First-principles data

Crystal & Symmetry & Method & Result & measured \\
\hline
tetragonal Hf$_{3}$Sb & I$\bar{4}$ & r2SCAN & ΔE$_{hull}$ 0.0 meV per atom; energy of cohesion 5.85 eV atom⁻¹; N(E$_{F}$) 0.55 per eV per atom; bare linear specific-heat coefficient γ$_{b}$ 5.16 mJ/(mol K²); density ρ 12.28 g/cm3; formation energy E$_{f}$ calculated with spin–orbit coupling (SOC) -0.440 eV atom⁻¹ & density = 12.37 g/cm³ (Fe3P type, X-ray density, X-ray powder diffraction) \\
orthorhombic ordered Ba$_{0.5}$Sr$_{0.5}$Ga$_{2}$ & Immm & r2SCAN & ΔE$_{hull}$ 9 meV per atom; energy of cohesion 3.11 eV atom⁻¹; N(E$_{F}$) 0.42 per eV per atom; bare linear specific-heat coefficient γ$_{b}$ 2.97 mJ/(mol K²); density ρ 5.10 g/cm3 & - \\
orthorhombic TiNb$_{11}$ & Cmmm & r2SCAN & ΔE$_{hull}$ 11 meV per atom; energy of cohesion 6.28 eV atom⁻¹; N(E$_{F}$) 1.50 per eV per atom; bare linear specific-heat coefficient γ$_{b}$ 42.5 mJ/(mol K²); density ρ 8.25 g/cm3 & - \\
rhombohedral HfZrCO & R3m & r2SCAN & ΔE$_{hull}$ 80 meV per atom; energy of cohesion 7.56 eV atom⁻¹; N(E$_{F}$) 0.25 per eV per atom; bare linear specific-heat coefficient γ$_{b}$ 2.32 mJ/(mol K²); density ρ 9.94 g/cm3; formation energy E$_{f}$ calculated with spin–orbit coupling (SOC) -1.932 eV atom⁻¹ & - \\
monoclinic La$_{3}$Pt$_{4}$Cu$_{2}$ & C2/m & r2SCAN & ΔE$_{hull}$ 52 meV per atom; energy of cohesion 5.63 eV atom⁻¹; N(E$_{F}$) 0.43 per eV per atom; bare linear specific-heat coefficient γ$_{b}$ 9.18 mJ/(mol K²); density ρ 11.15 g/cm3; formation energy E$_{f}$ calculated with spin–orbit coupling (SOC) -0.893 eV atom⁻¹ & - \\
tetragonal SrScGa & P4/nmm & r2SCAN & ΔE$_{hull}$ 84 meV per atom; energy of cohesion 3.28 eV atom⁻¹; N(E$_{F}$) 0.45 per eV per atom; bare linear specific-heat coefficient γ$_{b}$ 3.18 mJ/(mol K²); density ρ 3.99 g/cm3 & - \\
hexagonal EuHgPb & P6$_{3}$mc & r2SCAN & ΔE$_{hull}$ 0.0 meV per atom; energy of cohesion 2.41 eV atom⁻¹; N(E$_{F}$) 0.17 per eV per atom; bare linear specific-heat coefficient γ$_{b}$ 1.23 mJ/(mol K²); density ρ 10.62 g/cm3; formation energy E$_{f}$ calculated with spin–orbit coupling (SOC) -0.626 eV atom⁻¹ & - \\
Mg4RhPtGe2 & P-6m2 & r2SCAN & ΔE$_{hull}$ 12 meV per atom; energy of cohesion 3.79 eV atom⁻¹; N(E$_{F}$) 0.17 per eV per atom; bare linear specific-heat coefficient γ$_{b}$ 3.12 mJ/(mol K²); density ρ 6.44 g/cm3; formation energy E$_{f}$ calculated with spin–orbit coupling (SOC) -0.573 eV atom⁻¹ & - \\
orthorhombic Ca$_{3}$Pt$_{2}$Ga$_{2}$ & Pbcm & r2SCAN & ΔE$_{hull}$ 0.0 meV per atom; energy of cohesion 4.26 eV atom⁻¹; N(E$_{F}$) 0.37 per eV per atom; bare linear specific-heat coefficient γ$_{b}$ 6.02 mJ/(mol K²); density ρ 6.90 g/cm3; formation energy E$_{f}$ calculated with spin–orbit coupling (SOC) -0.917 eV atom⁻¹ & - \\
orthorhombic Sc$_{5}$ZrGa$_{6}$ & Cmmm & r2SCAN & ΔE$_{hull}$ 92 meV per atom; energy of cohesion 4.17 eV atom⁻¹; N(E$_{F}$) 0.52 per eV per atom; bare linear specific-heat coefficient γ$_{b}$ 14.6 mJ/(mol K²); density ρ 5.44 g/cm3 & - \\
orthorhombic YAg$_{2}$Zn$_{10}$ & Fmmm & r2SCAN & ΔE$_{hull}$ 61 meV per atom; energy of cohesion 2.05 eV atom⁻¹; N(E$_{F}$) 0.36 per eV per atom; bare linear specific-heat coefficient γ$_{b}$ 10.9 mJ/(mol K²); density ρ 7.68 g/cm3 & - \\
rhombohedral BiTiS$_{2}$ & R$\bar{3}$m & r2SCAN & ΔE$_{hull}$ 35 meV per atom; energy of cohesion 4.31 eV atom⁻¹; N(E$_{F}$) 0.55 per eV per atom; bare linear specific-heat coefficient γ$_{b}$ 5.16 mJ/(mol K²); density ρ 6.07 g/cm3; formation energy E$_{f}$ calculated with spin–orbit coupling (SOC) -1.092 eV atom⁻¹ & - \\
cubic LaMgCd$_{2}$ & Fm$\bar{3}$m & r2SCAN & ΔE$_{hull}$ 0.0 meV per atom; energy of cohesion 2.32 eV atom⁻¹; N(E$_{F}$) 0.40 per eV per atom; bare linear specific-heat coefficient γ$_{b}$ 3.76 mJ/(mol K²); density ρ 6.30 g/cm3 & - \\
hexagonal Gd$_{3}$RhAl$_{3}$Ge$_{2}$ & P$\bar{6}$2m & r2SCAN & ΔE$_{hull}$ 0.0 meV per atom; energy of cohesion 4.90 eV atom⁻¹; N(E$_{F}$) 0.29 per eV per atom; bare linear specific-heat coefficient γ$_{b}$ 6.12 mJ/(mol K²); density ρ 7.35 g/cm3 & - \\
orthorhombic V$_{6}$CrRu$_{5}$ & Immm & r2SCAN & ΔE$_{hull}$ 5 meV per atom; energy of cohesion 5.56 eV atom⁻¹; N(E$_{F}$) 0.86 per eV per atom; bare linear specific-heat coefficient γ$_{b}$ 24.4 mJ/(mol K²); density ρ 9.00 g/cm3 & - \\
ZnTi5N6 & C2/m & r2SCAN & ΔE$_{hull}$ 56 meV per atom; energy of cohesion 6.08 eV atom⁻¹; N(E$_{F}$) 0.36 per eV per atom; bare linear specific-heat coefficient γ$_{b}$ 10.1 mJ/(mol K²); density ρ 5.64 g/cm3 & - \\
hexagonal Hf$_{2}$NiAsP & P6$_{3}$/mmc & r2SCAN & ΔE$_{hull}$ 7 meV per atom; energy of cohesion 5.88 eV atom⁻¹; N(E$_{F}$) 0.17 per eV per atom; bare linear specific-heat coefficient γ$_{b}$ 1.95 mJ/(mol K²); density ρ 10.67 g/cm3; formation energy E$_{f}$ calculated with spin–orbit coupling (SOC) -1.148 eV atom⁻¹ & - \\
orthorhombic BaAuAs$_{2}$ & Cmcm & r2SCAN+rVV10 & ΔE$_{hull}$ 48 meV per atom; energy of cohesion 3.81 eV atom⁻¹; N(E$_{F}$) 0.37 per eV per atom; bare linear specific-heat coefficient γ$_{b}$ 3.44 mJ/(mol K²); density ρ 8.13 g/cm3; formation energy E$_{f}$ calculated with spin–orbit coupling (SOC) -0.780 eV atom⁻¹ & - \\
Nb3Al3C & Fd-3m & r2SCAN & ΔE$_{hull}$ 36 meV per atom; energy of cohesion 5.89 eV atom⁻¹; N(E$_{F}$) 0.39 per eV per atom; bare linear specific-heat coefficient γ$_{b}$ 6.44 mJ/(mol K²); density ρ 6.01 g/cm3 & - \\
tetragonal SrZrPt & P4/nmm & r2SCAN & ΔE$_{hull}$ 25 meV per atom; energy of cohesion 5.17 eV atom⁻¹; N(E$_{F}$) 0.78 per eV per atom; bare linear specific-heat coefficient γ$_{b}$ 5.49 mJ/(mol K²); density ρ 7.51 g/cm3; formation energy E$_{f}$ calculated with spin–orbit coupling (SOC) -0.783 eV atom⁻¹ & - \\
orthorhombic Mn$_{3}$Ta$_{2}$Se$_{8}$ & Pbam & r2SCAN & ΔE$_{hull}$ 63 meV per atom; energy of cohesion 4.34 eV atom⁻¹; N(E$_{F}$) 0.20 per eV per atom; bare linear specific-heat coefficient γ$_{b}$ 6.0 mJ/(mol K²); density ρ 6.36 g/cm3; formation energy E$_{f}$ calculated with spin–orbit coupling (SOC) -0.815 eV atom⁻¹ & - \\
monoclinic SrLa$_{5}$Se$_{6}$ & C2/m & r2SCAN+rVV10 & ΔE$_{hull}$ 22 meV per atom; energy of cohesion 5.55 eV atom⁻¹; N(E$_{F}$) 0.51 per eV per atom; bare linear specific-heat coefficient γ$_{b}$ 14.5 mJ/(mol K²); density ρ 6.13 g/cm3 & - \\
orthorhombic Ce$_{2}$YbPdPt$_{2}$Sn$_{3}$ & Amm2 & r2SCAN & ΔE$_{hull}$ 0.0 meV per atom; energy of cohesion 4.96 eV atom⁻¹; N(E$_{F}$) 1.06 per eV per atom; bare linear specific-heat coefficient γ$_{b}$ 22.50 mJ/(mol K²); density ρ 10.65 g/cm3; formation energy E$_{f}$ calculated with spin–orbit coupling (SOC) -1.035 eV atom⁻¹ & - \\
monoclinic Y$_{3}$FeTe & P2$_{1}$/m & r2SCAN+rVV10 & ΔE$_{hull}$ 48 meV per atom; energy of cohesion 4.70 eV atom⁻¹; N(E$_{F}$) 0.72 per eV per atom; bare linear specific-heat coefficient γ$_{b}$ 8.45 mJ/(mol K²); density ρ 5.69 g/cm3; formation energy E$_{f}$ calculated with spin–orbit coupling (SOC) -0.604 eV atom⁻¹ & - \\
hexagonal AcPd$_{3}$Au$_{2}$ & P6/mmm & r2SCAN & ΔE$_{hull}$ 0.0 meV per atom; energy of cohesion 4.47 eV atom⁻¹; N(E$_{F}$) 0.36 per eV per atom; bare linear specific-heat coefficient γ$_{b}$ 5.04 mJ/(mol K²); density ρ 12.96 g/cm3; formation energy E$_{f}$ calculated with spin–orbit coupling (SOC) -0.696 eV atom⁻¹ & - \\
rhombohedral La$_{6}$RhIrIn$_{2}$ & R$\bar{3}$ & r2SCAN & ΔE$_{hull}$ 65 meV per atom; energy of cohesion 4.70 eV atom⁻¹; N(E$_{F}$) 0.83 per eV per atom; bare linear specific-heat coefficient γ$_{b}$ 19.7 mJ/(mol K²); density ρ 6.77 g/cm3; formation energy E$_{f}$ calculated with spin–orbit coupling (SOC) -0.596 eV atom⁻¹ & - \\
LaYAgAl & F-43m & r2SCAN & ΔE$_{hull}$ 64 meV per atom; energy of cohesion 3.96 eV atom⁻¹; N(E$_{F}$) 0.82 per eV per atom; bare linear specific-heat coefficient γ$_{b}$ 7.72 mJ/(mol K²); density ρ 5.72 g/cm3 & - \\
tetragonal La$_{2}$MgNi$_{3}$P$_{4}$ & P$\bar{4}$m2 & r2SCAN & ΔE$_{hull}$ 83 meV per atom; energy of cohesion 4.74 eV atom⁻¹; N(E$_{F}$) 0.30 per eV per atom; bare linear specific-heat coefficient γ$_{b}$ 7.0 mJ/(mol K²); density ρ 6.05 g/cm3 & - \\
Ba2Au6InSi & R-3m & r2SCAN & ΔE$_{hull}$ 58 meV per atom; energy of cohesion 3.73 eV atom⁻¹; N(E$_{F}$) 0.34 per eV per atom; bare linear specific-heat coefficient γ$_{b}$ 8.0 mJ/(mol K²); density ρ 10.62 g/cm3; formation energy E$_{f}$ calculated with spin–orbit coupling (SOC) -0.559 eV atom⁻¹ & - \\
orthorhombic LaGdNi$_{4}$In$_{2}$ & Pmm2 & r2SCAN & ΔE$_{hull}$ 13 meV per atom; energy of cohesion 4.35 eV atom⁻¹; N(E$_{F}$) 0.48 per eV per atom; bare linear specific-heat coefficient γ$_{b}$ 9.12 mJ/(mol K²); density ρ 8.49 g/cm3 & - \\
tetragonal La$_{2}$HgGe$_{2}$ & P4/mbm & r2SCAN & ΔE$_{hull}$ 0.0 meV per atom; energy of cohesion 4.03 eV atom⁻¹; N(E$_{F}$) 0.51 per eV per atom; bare linear specific-heat coefficient γ$_{b}$ 6.00 mJ/(mol K²); density ρ 7.85 g/cm3; formation energy E$_{f}$ calculated with spin–orbit coupling (SOC) -0.824 eV atom⁻¹ & - \\
tetragonal TlOsO$_{4}$ & I4$_{1}$/a & r2SCAN & ΔE$_{hull}$ 30 meV per atom; energy of cohesion 4.62 eV atom⁻¹; N(E$_{F}$) 0.07 per eV per atom; bare linear specific-heat coefficient γ$_{b}$ 1.02 mJ/(mol K²); density ρ 7.03 g/cm3; formation energy E$_{f}$ calculated with spin–orbit coupling (SOC) -0.990 eV atom⁻¹ & - \\